Simulation summary

With r²SCAN, we obtain for Y4Rh9Si5 (R-3m) (remark: has imaginary modes; without LO-TO splitting) a highest zone-center phonon frequency of 459 cm⁻¹.
With GGA-PBEsol, we obtain for ordered ZnS0.6Se0.2Te0.2 (Imm2) (remark: without LO-TO splitting) a highest zone-center phonon frequency of 311 cm⁻¹.